Calculated properties

Task: estimate the HSE06 result for ScGaAl2N4 (P2/m).
Answer: unit-cell volume 74.43 Å³ and number of formula units Z 1

Task: estimate the MACE-MPA-0 (machine-learned potential) result for the Mn-Ag-Sn compound MnAg₂Sn (Fm3̄m).
Answer: unit-cell volume (Z = 4) 300.1 Å³ and volume per atom 18.76 Å³

Task: estimate the PET-OMat-S (machine-learned potential) result for Mg₆Zn₂CN (P4/mmm).
Answer: unit-cell volume (Z = 1) 163.9 Å³

Task: estimate the r2SCAN result for MgPd6O8 (Fm-3m).
Answer: unit-cell volume (Z = 4) 838.2 Å³

Task: estimate the r2SCAN result for CeNiGe (P63/mmc).
Answer: unit-cell volume (Z = 2) 115.6 Å³

Task: estimate the r2SCAN+rVV10 result for the K-In-Pb-Sn compound K₂In₂PbSn (P4mm).
Answer: unit-cell volume 199.9 Å³, number of atoms in the cell 6 and volume per atom 33.32 Å³

Q: What does PET-OMAD-S (machine-learned potential) give for InAl₃N₃As (Pm)?
A: The unit-cell volume is 112.9 Å³ and the number of formula units Z is 1.

Task: estimate the PET-OMat-S (machine-learned potential) result for niobium molybdenum nitride (NbMoN₂) (P6₃/mmc).
Answer: unit-cell volume (8 atoms) 84.53 Å³ and volume per atom 10.57 Å³